Computed values

| Compound | Symmetry | Method | Remark | Result |
|---|---|---|---|---|
| Cl₆Cs₂NaSm | Fm3̄m | DFT (r2SCAN) | other calculations of this phase find no net moment | total magnetic moment 5.0 μB/formula unit |
| Gd₂LuPd₂ | R3̄ | DFT (r2SCAN) | - | magnetic moment 0.00 μB/formula unit |
| W2CuSn | P3m1 | DFT (r2SCAN) | - | magnetic moment 0.00 μB/formula unit |
| GaITb | P3̄m1 | optB86b-vdW | 4f moments left out | total spin moment 0.00 μB per formula unit |
| CaP₂Zn₂ | P3̄m1 | LAK | - | net magnetic moment 0.00 μB per formula unit |
| full-Heusler Co₂GeTi | - | DFT (r2SCAN) | - | total magnetic moment 2.0 μB/formula unit |
| Gd₃NSn | Pm3̄m | DFT (r2SCAN) | the magnetic order is undecided | total spin moment 0.00 μB/formula unit |
| Mn₂Rh | Cmcm | DFT (r2SCAN) | - | total spin moment 0.00 μB/formula unit |
| AuGeLu | F4̄3m | DFT (r2SCAN) | - | net moment per formula unit 0.00 μB |
| CuO₇Pt₂Sn | P1̄ | r2SCAN+U | - | net magnetic moment 0.00 μB per formula unit |
| Al₄NaNi₃O₁₂ | Amm2 | DFT (r2SCAN) | the magnetic order is undecided | magnetic moment per formula unit 3.0 μB |
| Br₆Na₂Sn | P3̄1m | vdW-DF3-opt2 | - | total spin moment 0.00 μB/formula unit |
| As₄CaMn₅ | C2/m | DFT (r2SCAN) | - | magnetic moment per formula unit 0.00 μB |
| K4(CN)2S | Pbam | DFT (r2SCAN) | - | total magnetic moment 0.00 μB/formula unit |
| Ti9C4O2 | P-3c1 | DFT (r2SCAN) | - | total magnetic moment per formula unit 0.77 μB |
| Ce₃K₄PuSe₈ | R3̄m | r2SCAN+rVV10 | - | magnetic moment 0.00 μB/formula unit |
| FePtRh | I4mm | PBEsol+SOC | not the ground state | net magnetisation per formula unit 2.92 μB |
| CeCu₂La₃O₈ | Amm2 | hybrid DFT (HSE06) | - | total spin moment 0.12 μB per formula unit |
| O₃SbSc | Pnma | DFT (r2SCAN) | - | magnetic moment per formula unit 0.00 μB |
| Fe₃Pt₄Ru | I4/mmm | hybrid DFT (HSE06) | not the ground state | net magnetisation per formula unit 12.74 μB |
| Ba₃HfO₆ | P2/m | DFT (r2SCAN) | - | total spin moment 0.00 μB/formula unit |
| KOsO3N | Cc | DFT (r2SCAN) | - | total magnetic moment 0.00 μB/formula unit |
| CGaLaTi₂ | P4/mmm | DFT (r2SCAN) | another spin order may be lower | total spin moment per formula unit 1.47 μB |
| Au₂SnU | I4/mmm | DFT (r2SCAN) | - | total magnetic moment 0.00 μB per formula unit |
| AgBCd₂O₄ | I4̄2m | hybrid DFT (HSE06) | - | net magnetic moment 0.00 μB per formula unit |
| Dy₂O₇Sn₂ | Fd3̄m | hybrid DFT (HSE06) | 4f moments left out | net magnetic moment 0.00 μB/formula unit |
| F₂HfMnO₂ | I4₁md | r2SCAN+U | - | net magnetisation per formula unit 0.00 μB |
| F₆FeLi | R3̄ | LDA+U | doubtful: it relaxed to a cell whose proportions differ from the given one's by over 8%; other calculations of this phase find no net moment | net moment 3.00 μB/formula unit |
| Be2Ge2AsP3 | C2 | r2SCANh | - | net magnetisation per formula unit 0.00 μB |
| AgO₂ | Pa3̄ | DFT (r2SCAN) | - | net moment per formula unit 0.00 μB |
| rock-salt SeSr | - | r2SCAN+rVV10 | - | net magnetic moment 0.00 μB/formula unit |
| C₄CoN₃ | R3̄c | DFT (r2SCAN) | - | total spin moment per formula unit 2.0 μB |